DFT results

Calculations on CeCm₃N₄ (Cmmm) with r2SCAN meta-GGA yield a total magnetic moment of 0.00 μB per formula unit.